Computed values

Crystal, Space group, System, Theory, Result
Y2O2(O2), P-3m1, -, DFT-r2SCAN, magnetic moment 0.00 μB/atom
Sr4Al2Ir2SbAsO6, P4mm, -, DFT-r2SCAN, density 7.19 g/cm³; energy above competing phases 62 meV/atom; cohesive energy 5.54 eV/atom; states at Fermi level 0.20 per eV per atom
Ca2ScIrO6, C2/m, 193Ir Mössbauer spectroscopy, DFT-r2SCAN, isomer shift against Ir metal (Ir) -0.05 mm/s
ZrMnPt6, P4/mmm, -, DFT-r2SCAN, colour CIELAB (L*) 82; colour CIELAB (a*) 1; colour CIELAB (b*) -1; colour CIELAB (C*) 2
Rb4ZnSb2, R-3m, -, r2SCAN+rVV10, isochoric specific heat at 298 K 0.264 J/(g K)
Sc6Al2C, Fm-3m, -, DFT-r2SCAN, plasma frequency 2.48 eV; rms Fermi velocity 2.31 ×10⁵ m/s; resistivity times mean free path 19.2 ×10⁻¹⁶ Ω m²
CsLi2Cl2I, P21/m, -, DFT-PBEsol, lowest optical phonon at the zone centre (negative if imaginary) 25.58 cm⁻¹; mean electronic relative permittivity 2.772; long-wavelength refractive index (mean over directions) 1.665
RhSbO4, P21/c, -, DFT-r2SCAN, bulk over shear modulus 3.14; longitudinal sound speed 6.64 km/s; transverse sound speed 3.14 km/s; mean sound speed 3.53 km/s; Debye temperature 470 K; minimum lattice thermal conductivity 1.4 W/(m K)